Calculated properties

compound	space group	theory	result
HfNbC2	R-3m	GGA-PBEsol	unit-cell volume (hexagonal axes) 138.8 Å³; number of atoms in the cell 12; volume per atom 11.57 Å³
C13H11Br2N2Sb	Cm	r²SCAN	unit-cell volume 756.7 Å³; number of formula units Z 2
Zr3PtNiZnAl3	P-6	MACE-MPA-0 (machine-learned potential)	unit-cell volume (9 atoms) 154.3 Å³; volume per atom 17.14 Å³
Sc2O3	Fdd2	r²SCAN+D3(BJ)-ATM	unit-cell volume 440.6 Å³; number of atoms in the cell 40
LaZrCo2Sn2	P-3m1	r²SCAN	unit-cell volume 126.7 Å³; number of atoms in the cell 6
BaSrCa3O5	Cm	GGA-PBEsol	unit-cell volume 312.2 Å³; number of formula units Z 2; volume per atom 15.61 Å³
CuAl31Bi16P16	C2	r²SCAN+rVV10	unit-cell volume 3232 Å³; number of atoms in the cell 128
Sc2BiTe	Pbcm	r²SCAN+rVV10	unit-cell volume 423.5 Å³; number of formula units Z 4; volume per atom 26.47 Å³